Calculated properties

r2SCAN run on FeCd3Se4 (P-42m) finished: net magnetic moment = 0.00 μB/formula unit